Fm-3m SrO(100) on Pnma Sr2Si(001) | r2SCAN+rVV10 with HSE06 band edges | valence band lineup (film measured from the substrate) -3.66 eV | conduction band lineup (film measured from the substrate) 0.327 eV
hexagonal BeO (0001)A/monoclinic InNbO₄ (010) interface | r2SCAN+rVV10 with HSE06 band edges | valence band lineup (film measured from the substrate) -2.13 eV | conduction band lineup (film measured from the substrate) 2.59 eV
orthorhombic NaMgF₃ (010)/rhombohedral La₄Ti₃O₁₂ (101̄4) interface | r2SCAN+rVV10 with HSE06 band edges | valence band lineup (film measured from the substrate) -3.16 eV | conduction band lineup (film measured from the substrate) 1.96 eV
monoclinic BiSe₂ (100)/tetragonal CuInSe₂ (110) interface | r2SCAN+rVV10 with HSE06 band edges | valence band lineup (film measured from the substrate) -0.513 eV
trigonal SrMg₂N₂ (0001)/monoclinic Ba₂Bi₂O₅ (100) interface | r2SCAN+rVV10 with HSE06 band edges | valence band lineup (film measured from the substrate) 1.35 eV | conduction band lineup (film measured from the substrate) 1.56 eV
cubic InSb (111)A/hexagonal BaAl₂O₄ (0001) interface | r2SCAN+rVV10 with HSE06 band edges | valence band lineup (film measured from the substrate) 4.09 eV | conduction band lineup (film measured from the substrate) -1.46 eV
tetragonal AgAlSe₂ (110)/tetragonal AgGaSe₂ (110) interface, fit 3 | r2SCAN+rVV10 with dielectric-dependent hybrid r2SCAN band edges (remark: this method missed its lab check) | valence band lineup (film measured from the substrate) -0.43 eV | conduction band lineup (film measured from the substrate) 0.74 eV
orthorhombic Al₂TiO₅ (010)/orthorhombic Sr₂Ta₂O₇ (010) interface | r2SCAN+rVV10 with HSE06 band edges | valence band lineup (film measured from the substrate) -2.38 eV | conduction band lineup (film measured from the substrate) -2.02 eV
orthorhombic Sr₂Si (001)/cubic KH (100) interface, fit 2 | r2SCAN+rVV10 with HSE06 band edges | valence band lineup (film measured from the substrate) 3.83 eV | conduction band lineup (film measured from the substrate) 0.116 eV
P-4m2 AlInP2(112) [zincblende (110)] on F-43m SiGe(110), fit 2 | r2SCAN+rVV10 with HSE06 band edges (remark: not checked against measurements) | valence band lineup (film measured from the substrate) -1.00 eV
cubic BN (100)/tetragonal MgGeAs₂ (001) interface | r2SCAN+rVV10 with HSE06 band edges | valence band lineup (film measured from the substrate) -1.80 eV | conduction band lineup (film measured from the substrate) 2.48 eV
Fd-3m Ge(111) on P-1 Bi4O7(010) | r2SCAN+rVV10 with HSE06 band edges | valence band lineup (film measured from the substrate) 1.12 eV | conduction band lineup (film measured from the substrate) -0.30 eV
P-3c1 Mg4Nb2O9(0001) on Pnma SnS(100) | r2SCAN+rVV10 with HSE06 band edges | valence band lineup (film measured from the substrate) -2.09 eV | conduction band lineup (film measured from the substrate) 1.93 eV
tetragonal LaSF (001)/cubic SrTiO₃ (100) interface | r2SCAN+rVV10 with HSE06 band edges | valence band lineup (film measured from the substrate) -0.360 eV | conduction band lineup (film measured from the substrate) -1.34 eV
tetragonal MgGeP₂ (110)/cubic AlP (110) interface | r2SCAN+rVV10 with HSE06 band edges (remark: not checked against measurements) | valence band lineup (film measured from the substrate) 0.26 eV | conduction band lineup (film measured from the substrate) 0.08 eV
cubic Ca₃PN (100)/cubic BaZrO₃ (100) interface | r2SCAN+rVV10 with HSE06 band edges | valence band lineup (film measured from the substrate) 3.61 eV | conduction band lineup (film measured from the substrate) 0.546 eV
trigonal HfS₂ (0001)/cubic CdTe (110) interface | r2SCAN+rVV10 with HSE06 band edges | valence band lineup (film measured from the substrate) -1.25 eV | conduction band lineup (film measured from the substrate) -0.70 eV
P42/mnm GeO2(100) on Cmc21 Al4CO4(010) | r2SCAN+rVV10 with HSE06 band edges | valence band lineup (film measured from the substrate) -0.84 eV | conduction band lineup (film measured from the substrate) -2.29 eV
tetragonal Cu₂HgGeS₄ (001)/tetragonal SnF₄ (001) interface | r2SCAN+rVV10 with HSE06 band edges | valence band lineup (film measured from the substrate) 5.05 eV | conduction band lineup (film measured from the substrate) 0.59 eV
orthorhombic CaZrO₃ (010)/orthorhombic SrZrO₃ (010) interface | r2SCAN+rVV10 with HSE06 band edges | valence band lineup (film measured from the substrate) -0.184 eV | conduction band lineup (film measured from the substrate) 0.145 eV
tetragonal Ag₂BaGeS₄ (001)/cubic Tl₂PtCl₆ (100) interface | r2SCAN+rVV10 with HSE06 band edges | valence band lineup (film measured from the substrate) 1.81 eV | conduction band lineup (film measured from the substrate) 0.880 eV
cubic HfO₂ (111)/orthorhombic GeS (100) interface | r2SCAN+rVV10 with HSE06 band edges | valence band lineup (film measured from the substrate) -2.76 eV | conduction band lineup (film measured from the substrate) 0.984 eV
Pnma Ca2SiO4(010) on C2/c Ta2O5(100) | r2SCAN+rVV10 with HSE06 band edges | valence band lineup (film measured from the substrate) 0.52 eV | conduction band lineup (film measured from the substrate) 1.76 eV
tetragonal MgF₂ (100)/tetragonal Ba₂ZrO₄ (001) interface | r2SCAN+rVV10 with HSE06 band edges | valence band lineup (film measured from the substrate) -3.98 eV | conduction band lineup (film measured from the substrate) 1.04 eV